DFT (PBE) gives rutile-type ZrO2 a volume of the unit cell of 78.58 Å³ and a number of formula units Z of 2.